Formula; Symmetry; Method; Result
Au2In; Cmcm; vdW-DF3-opt1; "conventional cell volume (Z = 4) 235.0 Å³; volume per atom 19.59 Å³"
Cs3Cu2I5; Pnma; SCAN; "cell volume 1719 Å³; number of formula units Z 4"